LDA predicts that Ti3GeO8 (C222) has a cell volume of 260.8 Å³ and a number of atoms in the cell of 24.

r²SCAN gives the potassium bismuth tin oxide KBiSn2O6 (Fm-3m) a cell volume of 528.9 Å³ and a number of formula units Z of 4.

GGA-PBEsol gives the hafnium nickel silicide HfNiSi3 (Cmmm) a cell volume (20 atoms) of 291.1 Å³.

r²SCAN predicts that Mg2Si (dimagnesium silicide) (Fm-3m) has a cell volume (12 atoms) of 254.6 Å³ and a volume per atom of 21.22 Å³.

r2SCAN+rVV10 gives In3AlSe4 (R3m) a cell volume (hexagonal axes, 48 atoms) of 1360 Å³ and a volume per atom of 28.34 Å³.

r²SCAN predicts that Fe7Pt intermetallic (Im-3m) has a cell volume (16 atoms) of 197.3 Å³.

LDA predicts that delafossite silver indium oxide (R-3m) has a cell volume (hexagonal axes) of 168.9 Å³, a number of formula units Z of 3 and a volume per atom of 14.07 Å³.

GGA-PBEsol gives Ba3SiO5 (I4/mcm) a cell volume of 596.4 Å³, a number of atoms in the cell of 36 and a volume per atom of 16.57 Å³.

r2SCAN+rVV10 predicts that BaGaSbF (P4/nmm) has a cell volume of 194.4 Å³ and a number of formula units Z of 2.

optB88-vdW predicts that In3Al3N2As4 (P3m1) has a cell volume of 258.2 Å³ and a number of formula units Z of 1.

SCAN predicts that VNbCN (P3m1) has a cell volume (Z = 1) of 39.15 Å³.

r2SCAN+rVV10 predicts that LiB (lithium monoboride) (P6_3/mmc) has a cell volume of 43.00 Å³ and a number of formula units Z of 2.

r²SCAN gives Au2In4Pb intermetallic (I4mm) a cell volume of 336.5 Å³ and a number of formula units Z of 2.

HSE gives double perovskite Sr2InTaO6 a cell volume (Z = 2) of 267.4 Å³.

r²SCAN predicts that the lanthanum lutetium iron oxide La2LuFeO6 (Cmc2_1) has a cell volume (Z = 4) of 588.4 Å³.

LDA predicts that HfS2 (hafnium disulphide) (P-6m2) has a cell volume of 189.3 Å³ and a number of formula units Z of 3.

r²SCAN predicts that the cesium lithium magnesium oxide CsLiMgO2 (C2/m) has a cell volume of 306.2 Å³, a number of atoms in the cell of 20 and a volume per atom of 15.31 Å³.

rev-vdW-DF2 gives the titanium molybdenum rhenium sulfide TiMo2ReS8 (P-6m2) a cell volume of 217.5 Å³ and a number of formula units Z of 1.

MACE-MPA-0 (machine-learned potential) predicts that Cu2InGaO4 (C2/m) has a cell volume of 206.6 Å³, a number of atoms in the cell of 16 and a volume per atom of 12.91 Å³.

GGA-PBEsol gives InGa3P3As (P1) a cell volume of 175.8 Å³ and a number of formula units Z of 1.

MACE-MPA-0 (machine-learned potential) predicts that the bismuth barium niobium oxide BiBa2NbO6 (P4/mmm) has a cell volume of 163.8 Å³ and a number of formula units Z of 1.

r²SCAN gives Li3ScBi2 intermetallic (P-3m1) a cell volume (Z = 1) of 126.6 Å³.

GGA-PBE predicts that defect chalcopyrite CdAl2S4 (I-4) has a cell volume (Z = 2) of 325.8 Å³.

PET-MAD-S 1.6 (machine-learned potential) gives Ba2AgO2Cl (R-3m) a cell volume (hexagonal axes) of 469.8 Å³, a number of atoms in the cell of 18 and a volume per atom of 26.10 Å³.

CHGNet 0.3.0 (machine-learned potential) predicts that LiCoSi2O6 (R3) has a cell volume (hexagonal axes, Z = 3) of 244.9 Å³.

r2SCAN+rVV10 gives Sr2IrZn intermetallic (R3m) a cell volume (hexagonal axes) of 383.4 Å³ and a number of atoms in the cell of 12.

GGA-PBEsol predicts that the ruthenium cobalt silicide RuCo4Si5 (Cmmm) has a cell volume of 217.5 Å³ and a number of formula units Z of 2.

HSE06+D3(BJ) predicts that the niobium vanadium rhenium sulfide Nb2VReS8 (Imm2) has a cell volume (Z = 2) of 408.3 Å³.

r2SCAN+rVV10 gives Ge2TaSe4 (P3) a cell volume (Z = 8) of 1341 Å³ and a volume per atom of 23.95 Å³.

r2SCAN+rVV10 predicts that SiSn (C2/c) has a cell volume of 424.3 Å³, a number of formula units Z of 8 and a volume per atom of 26.52 Å³.

GGA-PBEsol gives the calcium nickel germanide Ca3Ni7Ge2 (R-3m) a cell volume (hexagonal axes) of 531.4 Å³ and a number of formula units Z of 3.

r²SCAN gives Cu2ZnIn2Se3S2 (Cm) a cell volume (Z = 2) of 456.2 Å³.